Al$_{2}$Sr$_{2}$BaP$_{4}$ (C2/m, #12) / r²SCAN+rVV10 / VB1–VB2 splitting 0.36 eV
SrLi$_{2}$GeO$_{4}$ (P3$_{1}$21, #152) / DFT (r2SCAN) / VB1–VB2 splitting 0.00 eV
ScBiSr$_{2}$O$_{6}$ (P2$_{1}$/c, #14) / DFT (r2SCAN) / VB1–VB2 splitting 0.00 eV
RbInBr2 (P4/mmm) / r²SCAN+rVV10 / VB1–VB2 splitting 2.35 eV
SrBa$_{2}$B$_{6}$O$_{12}$ (R$\bar{3}$c, #167) / DFT (r2SCAN) / VB1–VB2 splitting 0.00 eV
NaBaScCl6 (P-31c) / r²SCAN+rVV10 / VB1–VB2 splitting 0.00 eV
SrCa4S5 (C2/m) / DFT (r2SCAN) / VB1–VB2 splitting 0.00 eV
Zr$_{2}$P$_{2}$O$_{12}$S (Cc, #9) / DFT (r2SCAN) / VB1–VB2 splitting 0.05 eV
ZrCuNaTe$_{3}$ (Pnma, #62) / r²SCAN+rVV10 / VB1–VB2 splitting 0.00 eV
Ba$_{2}$Ge$_{5}$N$_{8}$ (Pmn2$_{1}$, #31) / DFT (r2SCAN) / VB1–VB2 splitting 0.00 eV
Cu$_{2}$TbNdO$_{2}$Se$_{2}$ (P4mm, #99) / DFT (r2SCAN) / VB1–VB2 splitting 0.00 eV
Li2ZrI6 (R-3) / r²SCAN+rVV10 / VB1–VB2 splitting 0.00 eV